Task: estimate the r²SCAN result for Al2Cr3O12 in P21/c.
Answer: density 2.94 g/cm³, energy above competing phases -48 meV/atom and cohesive energy 5.25 eV/atom